Calculations on F-43m InSb(100) on Fm-3m LiF(100) with r²SCAN+rVV10 with HSE06 band edges yield a VBO (InSb − LiF) of 6.03 eV and a CBO (InSb − LiF) of -5.73 eV. Calculations on hexagonal BeO(11-20)/SiC(110) [F-43m] with r²SCAN+rVV10 with HSE06 band edges yield a VBO (BeO − SiC) of -3.21 eV and a CBO (BeO − SiC) of 4.16 eV.